Task: estimate the r²SCAN+rVV10 result for the copper indium tin selenide CuIn$_{31}$Sn$_{16}$Se$_{16}$ [No. 3].
Answer: net magnetisation 0.00 μB per formula unit

Task: estimate the r²SCAN+U result for manganese orthotitanate (Mn$_{2}$TiO$_{4}$) [No. 74].
Answer: net magnetisation 0.00 μB per formula unit

Q: What does r²SCAN+U give for vanadyl molybdate (VMoO$_{5}$) [No. 2]?
A: The net magnetisation is 0.00 μB per formula unit.

Task: estimate the r2SCAN result for CuGeAsTe [Pca21].
Answer: net magnetisation 0.00 μB per formula unit

Task: estimate the r²SCAN+rVV10 result for CsHg2 [Imma].
Answer: net magnetisation 0.00 μB per formula unit

Task: estimate the PBEsol result for V3Co4Si [Pmmm] (remark: another spin order may be lower).
Answer: net magnetisation 6.26 μB per formula unit

Task: estimate the r²SCAN+rVV10 result for CrTeBr [No. 109].
Answer: net magnetisation 3.0 μB per formula unit

Q: What does r²SCAN+rVV10 give for Mg$_{2}$(OH)$_{4}$·7H$_{2}$O [No. 3]?
A: The net magnetisation is 0.00 μB per formula unit.

Task: estimate the r2SCAN result for HgScAlSiO6 [C2].
Answer: net magnetisation 0.00 μB per formula unit

Q: What does PBE give for the strontium rhodium boride SrRh$_{3}$B [No. 221]?
A: The net magnetisation is 0.00 μB per formula unit.

Task: estimate the r2SCAN result for the cesium lithium scandium chloride Cs$_{2}$LiScCl$_{6}$ [No. 225].
Answer: net magnetisation 0.00 μB per formula unit

Task: estimate the r²SCANh result for BaCaMnO4 [I4mm].
Answer: net magnetisation 0.00 μB per formula unit